Q: What does DFT (r2SCAN) give for ordered In0.5Al0.5N in #26?
A: The band edge's slope at 300 K (valence edge at a fixed lattice) is 0.17 meV/K, the band edge's zero point shift (valence edge at a fixed lattice) is 120 meV and the band edge's shift at 300 K (valence edge at a fixed lattice) is 150 meV.

Q: What does DFT (r2SCAN) give for ordered In0.75Al0.25P in #215?
A: The band edge's slope at 300 K (valence edge at a fixed lattice) is 0.15 meV/K, the band edge's zero point shift (valence edge at a fixed lattice) is 34 meV and the band edge's shift at 300 K (valence edge at a fixed lattice) is 65 meV.

Q: What does DFT (r2SCAN) give for CaIn2O4 in #227?
A: The band edge's slope at 300 K (valence edge at a fixed lattice) is 0.30 meV/K, the band edge's zero point shift (valence edge at a fixed lattice) is 237 meV and the band edge's shift at 300 K (valence edge at a fixed lattice) is 283 meV.

Task: estimate the DFT (r2SCAN) result for buetschliite (K2Ca(CO3)2).
Answer: band edge's slope at 300 K (conduction edge at a fixed lattice) -0.49 meV/K, band edge's zero point shift (conduction edge at a fixed lattice) -343 meV and band edge's shift at 300 K (conduction edge at a fixed lattice) -419 meV

Task: estimate the DFT (r2SCAN) result for Cu2SiSe3 in #9.
Answer: band edge's slope at 300 K (valence edge at a fixed lattice) -0.05 meV/K, band edge's zero point shift (valence edge at a fixed lattice) 8 meV and band edge's shift at 300 K (valence edge at a fixed lattice) -9 meV

Task: estimate the DFT (r2SCAN) result for Ag3Cu3P2S8 in P1.
Answer: band edge's slope at 300 K (valence edge at a fixed lattice) 0.00 meV/K, band edge's zero point shift (valence edge at a fixed lattice) 24 meV and band edge's shift at 300 K (valence edge at a fixed lattice) 18 meV